Simulation summary

Q: What does PBEsol give for Ir$_{2}$LuB$_{2}$ (#139) (wavelength: 633, thickness: 10)?
A: The b* (yellowness/blueness) is -3, the C*$_{ab}$ is 3, the solar absorptance of a flat surface is 45 %, the daylight transmittance at a film thickness of 10 nm is 34 %, the width of the spectral range with hyperbolic behavior is 0.00 eV and the polarization-dependent reflectance difference (633 nm) is 10 points.

Q: What does PBEsol give for Ga$_{2}$PdMg$_{6}$ (#189) (wavelength: 300, thickness: 10)?
A: The b* (yellowness/blueness) is 1, the C*$_{ab}$ is 1, the solar absorptance of a flat surface is 22 %, the daylight transmittance at a film thickness of 10 nm is 17 %, the width of the spectral range with hyperbolic behavior is 0.00 eV and the polarization-dependent reflectance difference (300 nm) is 1 points.

Q: What does PBEsol give for Th$_{3}$C$_{2}$Te (#164) (wavelength: 633, thickness: 10)?
A: The b* (yellowness/blueness) is -1, the C*$_{ab}$ is 4, the solar absorptance of a flat surface is 55 %, the daylight transmittance at a film thickness of 10 nm is 34 %, the width of the spectral range with hyperbolic behavior is 0.42 eV and the polarization-dependent reflectance difference (633 nm) is 1 points.

Task: estimate the PBEsol result for PtNiSr$_{4}$ (#166) (wavelength: 633, thickness: 10).
Answer: b* (yellowness/blueness) 9, C*$_{ab}$ 9, solar absorptance of a flat surface 48 %, daylight transmittance at a film thickness of 10 nm 45 %, width of the spectral range with hyperbolic behavior 0.00 eV and polarization-dependent reflectance difference (633 nm) 5 points

Task: estimate the r2SCAN+rVV10 result for Cu$_{4}$LaPO (#63) (wavelength: 633, thickness: 10).
Answer: b* (yellowness/blueness) 1, C*$_{ab}$ 1, solar absorptance of a flat surface 52 %, daylight transmittance at a film thickness of 10 nm 29 %, width of the spectral range with hyperbolic behavior 0.83 eV and polarization-dependent reflectance difference (633 nm) 22 points

Q: What does PBEsol give for C54-TiSi$_{2}$ (wavelength: 633, thickness: 10)?
A: The b* (yellowness/blueness) is 3, the C*$_{ab}$ is 3, the solar absorptance of a flat surface is 46 %, the daylight transmittance at a film thickness of 10 nm is 22 %, the width of the spectral range with hyperbolic behavior is 0.00 eV and the polarization-dependent reflectance difference (633 nm) is 2 points.

Q: What does r2SCAN+rVV10 give for SrAs (#166) (wavelength: 633, thickness: 10)?
A: The b* (yellowness/blueness) is 4, the C*$_{ab}$ is 4, the solar absorptance of a flat surface is 66 %, the daylight transmittance at a film thickness of 10 nm is 68 %, the width of the spectral range with hyperbolic behavior is 0.84 eV and the polarization-dependent reflectance difference (633 nm) is 60 points.

Q: What does PBEsol give for Zn$_{2}$Au$_{2}$Sb (#139) (wavelength: 633, thickness: 10)?
A: The b* (yellowness/blueness) is 2, the C*$_{ab}$ is 2, the solar absorptance of a flat surface is 28 %, the daylight transmittance at a film thickness of 10 nm is 18 %, the width of the spectral range with hyperbolic behavior is 0.00 eV and the polarization-dependent reflectance difference (633 nm) is 15 points.

Q: What does PBEsol give for DyPd2In (Fm-3m) (wavelength: 633, thickness: 10)?
A: The b* (yellowness/blueness) is 17, the C*$_{ab}$ is 25, the solar absorptance of a flat surface is 35 %, the daylight transmittance at a film thickness of 10 nm is 61 %, the width of the spectral range with hyperbolic behavior is 0.00 eV and the polarization-dependent reflectance difference (633 nm) is 0 points.

Task: estimate the PBEsol result for ThCa$_{2}$S$_{3}$ (#164) (wavelength: 633, thickness: 200).
Answer: b* (yellowness/blueness) -8, C*$_{ab}$ 10, solar absorptance of a flat surface 60 %, daylight transmittance at a film thickness of 200 nm 5 %, width of the spectral range with hyperbolic behavior 0.71 eV and polarization-dependent reflectance difference (633 nm) 36 points

Q: What does PBE give for NaLiIn2 (F-43m) (wavelength: 633, thickness: 10)?
A: The b* (yellowness/blueness) is -3, the C*$_{ab}$ is 3, the solar absorptance of a flat surface is 32 %, the VLT of a 10 nm film is 12 % and the width of the spectral range with hyperbolic behavior is 0.00 eV.

Q: What does PBEsol give for Pd$_{2}$CsP$_{2}$ (#139) (wavelength: 633, thickness: 10)?
A: The b* (yellowness/blueness) is 9, the C*$_{ab}$ is 19, the solar absorptance of a flat surface is 52 %, the VLT of a 10 nm film is 44 % and the width of the spectral range with hyperbolic behavior is 0.89 eV.